{"formula": "trizirconium tetranitride", "sg": "Fd-3m, cubic", "xc": "r2SCAN + spin-orbit coupling", "remark": "The undoped crystal's own electrons and holes change the coefficient by 10 μV/K or more up to 10¹⁸ per cm³ at 900 K, and the second set's often at heavier doping and lower temperature too. Those values hang on the gap, and on giving electrons and holes the same relaxation time. r2SCAN usually makes a gap too narrow. HSE06 gives these bands a gap of 1.59 eV", "intrinsic Seebeck coefficient at 600 K [μV/K]": -279, "intrinsic Seebeck coefficient at 900 K [μV/K]": -206}
{"formula": "C54 Al2Ru", "xc": "HSE06 + spin-orbit coupling", "intrinsic c-axis thermopower at 300 K [μV/K]": 230, "intrinsic c-axis thermopower at 600 K [μV/K]": 58, "intrinsic c-axis thermopower at 900 K [μV/K]": -9}
{"formula": "ScCuCaTe3", "sg": "P2_1/m, monoclinic", "xc": "r2SCAN + spin-orbit coupling", "remark": "The undoped crystal's own electrons and holes change the coefficient by 10 μV/K or more up to 10¹⁹ per cm³ at 600 K and up to 10²⁰ at 900 K, and the second set's often at heavier doping and lower temperature too. Those values, of which some even have their sign reversed, hang on the gap, and on giving electrons and holes the same relaxation time. r2SCAN usually makes a gap too narrow. HSE06 gives these bands a gap of 0.70 eV", "thermopower S at 300 K (undoped, direction of third-highest electrical conductivity) [μV/K]": 350, "thermopower S at 600 K (undoped, direction of third-highest electrical conductivity) [μV/K]": 271, "thermopower S at 900 K (undoped, direction of third-highest electrical conductivity) [μV/K]": 251}
{"formula": "CuBSeS", "sg": "I2_12_12_1, orthorhombic", "xc": "r2SCAN + spin-orbit coupling", "intrinsic Seebeck coefficient at 900 K [μV/K]": -557}
{"formula": "antifluorite dimagnesium silicide", "xc": "HSE06 + spin-orbit coupling", "intrinsic Seebeck coefficient at 300 K [μV/K]": -132, "intrinsic Seebeck coefficient at 600 K [μV/K]": -41, "intrinsic Seebeck coefficient at 900 K [μV/K]": -29}
{"formula": "Na2C6O4Br2·4H2O", "sg": "P-1, triclinic", "xc": "r2SCAN + spin-orbit coupling", "intrinsic Seebeck coefficient at 900 K [μV/K]": 798}
{"formula": "Zr2HfSe6", "sg": "P-3m1, trigonal", "xc": "HSE06 + spin-orbit coupling", "intrinsic a-axis thermopower at 600 K [μV/K]": -136, "intrinsic a-axis thermopower at 900 K [μV/K]": -112}
{"formula": "Bi2Ca2O2S3", "sg": "C2/m, monoclinic", "xc": "r2SCAN + spin-orbit coupling", "intrinsic Seebeck coefficient at 900 K [μV/K]": -32}
{"formula": "Bi2AsS2", "sg": "C2/m, monoclinic", "xc": "HSE06 + spin-orbit coupling", "thermopower S at 300 K (undoped, direction of third-highest electrical conductivity) [μV/K]": -35, "thermopower S at 600 K (undoped, direction of third-highest electrical conductivity) [μV/K]": -25, "thermopower S at 900 K (undoped, direction of third-highest electrical conductivity) [μV/K]": -34}
{"formula": "Ni3Cs2Se4", "sg": "Fmmm, orthorhombic", "xc": "r2SCAN + spin-orbit coupling", "remark": "The undoped crystal's own electrons and holes change the coefficient by 10 μV/K or more up to 10¹⁸ per cm³ at 600 K and up to 10¹⁹ at 900 K, and the second set's often at heavier doping and lower temperature too. Those values, of which some even have their sign reversed, hang on the gap, and on giving electrons and holes the same relaxation time. r2SCAN usually makes a gap too narrow. HSE06 gives these bands a gap of 1.93 eV", "intrinsic Seebeck coefficient at 600 K [μV/K]": -187, "intrinsic Seebeck coefficient at 900 K [μV/K]": -201}